BaCs<sub>2</sub>F<sub>4</sub>Hg<sub>2</sub> [P-1, triclinic] | r2SCAN+rVV10 | volumetric mass density 5.99 g/cc | E<sub>coh</sub> per atom 3.49 eV per atom
STeZn<sub>2</sub> [P-4m2, tetragonal], +1.2% isotropic strain within the (001) plane | LDA | atomic volume 23 Å3/atom
As<sub>2</sub>BaGa<sub>2</sub> [P2<sub>1</sub>/c, monoclinic] | r2SCAN with independent particles and HSE06's gap, where absorption reaches 1 per μm (remark: by direct transitions alone, 0.25 eV above the indirect gap) | photon energy at which the absorption coefficient reaches 1 μm⁻¹ 1.92 eV
Li<sub>5</sub>NaSn<sub>2</sub> [I-42d, tetragonal] | r2SCAN, for the best-conducting or the mean polarisation | lowest plasmon energy for the most conductive or the average polarisation 1.99 eV